{"compound": "Sr3Rh7Sn2", "space_group": "R-3m", "method": "DFT (r2SCAN)", "energy above hull [meV/atom]": 28, "cohesive energy [eV/atom]": 4.58, "states at Fermi level [per eV per atom]": 0.82, "unenhanced Sommerfeld coefficient [mJ/(mol K²)]": 23.3, "density [g/cm³]": 8.63, "formation energy with spin-orbit coupling [eV/atom]": -0.416}
{"compound": "Sr2Pd2In", "space_group": "Immm, orthorhombic", "method": "DFT (r2SCAN)", "energy above hull [meV/atom]": 26, "cohesive energy [eV/atom]": 3.52, "states at Fermi level [per eV per atom]": 0.46, "unenhanced Sommerfeld coefficient [mJ/(mol K²)]": 5.40, "density [g/cm³]": 6.47}
{"compound": "Y2ScZn3", "space_group": "P-3m1, trigonal", "method": "DFT (r2SCAN)", "energy above hull [meV/atom]": 15, "cohesive energy [eV/atom]": 3.16, "states at Fermi level [per eV per atom]": 0.82, "unenhanced Sommerfeld coefficient [mJ/(mol K²)]": 11.64, "density [g/cm³]": 5.45}
{"compound": "InCrF4", "space_group": "C2/m, monoclinic", "method": "r2SCAN+U+rVV10", "isochoric heat capacity (50 K) [J/(mol K)]": 34.8, "isochoric heat capacity (100 K) [J/(mol K)]": 66.6, "isochoric heat capacity (200 K) [J/(mol K)]": 106.2, "isochoric heat capacity (298 K) [J/(mol K)]": 125.4, "isochoric heat capacity (600 K) [J/(mol K)]": 142.8, "isochoric heat capacity (1000 K) [J/(mol K)]": 147.0}
{"compound": "Ti2GeSi3", "space_group": "C2221, orthorhombic", "method": "DFT (r2SCAN)", "isochoric heat capacity (50 K) [J/(mol K)]": 13.8, "isochoric heat capacity (100 K) [J/(mol K)]": 59.4, "isochoric heat capacity (200 K) [J/(mol K)]": 112.8, "isochoric heat capacity (298 K) [J/(mol K)]": 130.8, "isochoric heat capacity (600 K) [J/(mol K)]": 144.6, "isochoric heat capacity (1000 K) [J/(mol K)]": 147.6}
{"compound": "Zr2TiNi2Pd2As4", "space_group": "Pm, monoclinic", "method": "DFT (r2SCAN)", "energy above hull [meV/atom]": 50, "cohesive energy [eV/atom]": 4.92, "states at Fermi level [per eV per atom]": 0.21, "unenhanced Sommerfeld coefficient [mJ/(mol K²)]": 5.5, "density [g/cm³]": 7.81}
{"compound": "BaRuPb2O6", "space_group": "R-3, rhombohedral", "system": "constrained to the CaRuPb2O6 lattice", "method": "PBEsol+DMFT", "electronic heat capacity coefficient γ [mJ/(mol K²)]": 39.91}
{"compound": "WMo2Co2", "space_group": "I4mm, tetragonal", "method": "PBEsol+DMFT", "electronic heat capacity coefficient γ [mJ/(mol K²)]": 17.635}